At the DFT (r2SCAN) level, Au3V2 in P4/nmm, #129 shows a mean atomic volume of 16 Å³/atom.